DFT results

Task: estimate the HSE result for tetragonal Ba4PbO5 [I4/m].
Answer: unit cell volume 408.0 Å³ and number of formula units Z 2

Task: estimate the r²SCAN result for hexagonal ZrVB4 [P6/mmm].
Answer: unit cell volume (6 atoms) 53.94 Å³